Computed values

According to MS-PBEl, Fe3As in Pm-3n has a unit cell volume of 96.99 Å³, a number of formula units Z of 2 and a volume per atom of 12.12 Å³.
According to mBEEF, U3Si in I4/mcm has a volume of the conventional unit cell of 280.8 Å³ and a number of atoms in the cell of 16.